Calculated properties

According to r²SCAN+rVV10 with HSE06 band edges, a Ta (110)/Lu2Si2O7 (110) Schottky contact, fit 2 (remark: this method failed a lab check: a barrier's change between two metals on one substrate) has an electron barrier of 1.43 eV and a hole barrier of 5.30 eV.
According to r²SCAN with HSE06 band edges, a Ca-on-Bi antisite in Ca2AgBiS4 (Fmm2, orthorhombic) (in the growth environment that most promotes this defect) (remark: further charges may be stable) has a formation energy with Fermi level at valence band top (charge +1) of 1.19 eV, a formation energy with Fermi level at valence band top (charge 0) of 0.66 eV and a formation energy with Fermi level at valence band top (charge -1) of 0.75 eV.
At the DFT-r2SCAN level, Ti6Sn2C (Fm-3m, cubic) shows a states at the Fermi level per eV per atom of its element (Ti 3d) of 0.47, a states at the Fermi level per eV per atom of its element (Sn 5s) of 0.001, a states at the Fermi level per eV per atom of its element (Sn 5p) of 0.011 and a states at the Fermi level per eV per atom of its element (C 2p) of 0.039.
According to DFT-r2SCAN, HfTi3Cu2 (P4mm) has a plasma frequency of 3.16 eV, a rms Fermi velocity of 3.55 ×10⁵ m/s, a resistivity times mean free path of 19.0 ×10⁻¹⁶ Ω m², a lowest plasma frequency of 2.42 eV, a highest plasma frequency of 3.47 eV and a resistivity times mean free path along best axis of 15.5 ×10⁻¹⁶ Ω m².
At the DFT-HSE06 level, NaBeVS3 (Cmcm, orthorhombic) shows a calculated least direct gap of 1.81 eV.
According to r²SCAN+rVV10, LiTlSnSe2 (C2/m) has an energy above hull of 29 meV/atom, a cohesive energy of 3.29 eV/atom, a density of 6.01 g/cm³ and a formation energy with spin-orbit coupling of -0.690 eV/atom.
According to MS2, Sn5Ge6C (P3m1, trigonal) has a density of states within about 0.4 eV of the Fermi level of 0.173 states/eV per atom.
At the DFT-r2SCAN level, the Mössbauer hyperfine parameters of 193Ir in CrCoIr6 (P-6m2, hexagonal) shows a mean isomer shift against Ir metal of 0.44 mm/s.
At the DFT-r2SCAN level, Sc6RuPd (I4/mmm, tetragonal) shows an interband ε2 (3 eV) of 11 and an interband ε2 (5 eV) of 7.0.
At the r²SCAN with HSE06 band edges level, a Si-site vacancy in garnet-type Ca3In2Si3O12 (in the growth environment that most promotes this defect) (remark: further charges may be stable) shows a formation energy with Fermi level at valence band top (charge -2) of 12.40 eV, a formation energy with Fermi level at valence band top (charge -3) of 15.23 eV and a formation energy with Fermi level at valence band top (charge -4) of 19.28 eV.
According to DFT-r2SCAN, La2ZrO5 (Pnma) (at 300 K) has a frequency below which heat is carried in 100 nm grains (50%) of 75 cm-1 and a frequency below which heat is carried in 100 nm grains (90%) of 454 cm-1.
At the DFT-HSE06 level, GdOF (R-3m) shows a calculated band gap of 6.38 eV.
At the DFT-r2SCAN level, BaSr5Pd4Cd4 (C2) shows a density of states within about 0.4 eV of the Fermi level of 0.481 states/eV per atom and an energy of mixing from Ba3Pd2Cd2 and Sr3Pd2Cd2 in the Immm structure of 2.740 meV/atom.
At the HSE06+SOC level, negative charge carriers (e⁻) in CuAu-type In0.5Ga0.5As shows a highest power factor over relaxation time (with a coefficient of at least 100 microvolt per K, 600 K) of 2.2 ×10¹⁰ W/(m K² s) and a highest power factor over relaxation time (with a coefficient of at least 100 microvolt per K, 900 K) of 4.7 ×10¹⁰ W/(m K² s).
At the DFT-HSE06 level, K3TaO4 (Fmm2) shows a calculated band gap of 5.59 eV.
At the r²SCAN+rVV10 level, Rb2CdZn2Se4 (C2/m) shows a distance to the next valence band of 0.47 eV.
At the an independent-particle absorption spectrum (r²SCAN, shifted to HSE06's gap) level, CdTi(BO3)2 (R-3, rhombohedral) shows a calculated height of the onset of absorption above the band gap of 0.18 eV, a birefringence at 589 nm of 0.106 and a refractive index at 589 nm of 2.02.
According to DFT-r2SCAN, MnPd5 (P-62m, hexagonal) (remark: not the ground state) has a volume of 15.0 Å³ per atom.
At the DFT-r2SCAN level, SrNi2Si2 (Cmcm, orthorhombic) shows a field gradient Vzz (Sr) of -6.18 ×10²¹ V/m², a field gradient's asymmetry (Sr) of 0.79, a quadrupole coupling size (Sr) of 45.6 MHz, a highest NQR line (Sr) of 7.20 MHz, a field gradient Vzz (Ni) of 2.78 ×10²¹ V/m² and a field gradient's asymmetry (Ni) of 0.12.
According to MACE-MPA-0+D3(BJ) (machine-learned potential), Zr2TiS3H3Cl3 (Cm, monoclinic) (remark: without LO-TO splitting) has a highest zone-center phonon frequency of 1214 cm⁻¹.
According to DFT-r2SCAN, Li2ZnSn2 (I4_1/amd, tetragonal) has a plasma frequency of 1.92 eV, a rms Fermi velocity of 5.85 ×10⁵ m/s, a resistivity times mean free path of 85.5 ×10⁻¹⁶ Ω m², a lowest plasma frequency of 1.83 eV, a highest plasma frequency of 1.96 eV and a resistivity times mean free path along best axis of 85.4 ×10⁻¹⁶ Ω m².
At the SCAN level, TiMnRh2 (P4/mmm) (remark: not the ground state) shows a net magnetic moment of 1.14 μB per atom.
At the r²SCAN+rVV10 level, KCaLaCl6 (P-31c, trigonal) shows an energy above hull of 73 meV/atom, a cohesive energy of 4.36 eV/atom and a density of 2.49 g/cm³.
According to r²SCAN+rVV10 with HSE06 band edges, Al vacancy in GaAl3Sb4 (P-43m) has a transition level above valence band (-2/-3) of 0.81 eV and a transition level below conduction band (-2/-3) of 0.31 eV.
According to r²SCAN+rVV10, Ca3PI3 (P2_1/m, monoclinic) has an energy above hull of 10 meV/atom, a cohesive energy of 3.83 eV/atom, a density of 3.79 g/cm³ and a formation energy with spin-orbit coupling of -1.735 eV/atom.
At the DFT-r2SCAN level, Ba6Rh2Au (C2/m, monoclinic) shows a resistivity times mean free path along worst axis of 52.7 ×10⁻¹⁶ Ω m².
According to DFT-r2SCAN, the (0001) surface of CaZn2N2 (P-3m1) has a surface ionization energy of 3.88 eV.
At the DFT-r2SCAN level, La2NiRh2(110) (Cmce, orthorhombic) (Ni termination above LaRh and, on the other side, LaRh termination above LaRh) shows a mean surface energy of 1.18 J/m² and a mean tensile surface stress averaged over directions of 1.7 N/m.
According to r²SCAN+U+rVV10, CsV2Br8 (P-1) has a magnetisation of 0.094 T and a spin polarisation at Fermi level of 100 %.
At the DFT-r2SCAN level, Sc3MgFe8 (R3m, rhombohedral) shows a net magnetic moment of 1.33 μB per atom.
According to r²SCAN+rVV10, TiIr3 (111) on top of CdAs2 (100) (remark: this method failed a lab check: work of separation) has a work of separation of 2.05 J/m².
At the r²SCAN+rVV10 with HSE06 band edges level, O vacancy in C16H10Cl4O6Zn (P-1) (site 2i at 0.17 0.54 0.57, in equilibrium with the phases into which the crystal would decompose) (remark: Its formation energy is below zero at every Fermi level, so either the crystal takes up this defect in bulk, or a competing phase that would limit it isn't listed) shows a formation energy with Fermi level at valence band top (charge 0) of -0.32 eV.